Calculated properties

Task: estimate the PBEsol result for TiNbC2 (R-3m).
Answer: cell volume V (hexagonal axes) 125.6 Å³ and number of atoms in the cell 12